{"compound": "TaRh5In4", "space_group": "P4/mmm", "method": "r²SCAN", "permittivity at 633 nm (ε1)": 2.1, "permittivity at 633 nm (ε2)": 16}
{"compound": "CaMg3Pt", "space_group": "P21/m", "method": "r²SCAN", "absorption of a small sphere in water (400 to 700 nm) [μm²/μm³]": 27, "absorption of a small sphere in water (700 to 1350 nm) [μm²/μm³]": 3.1}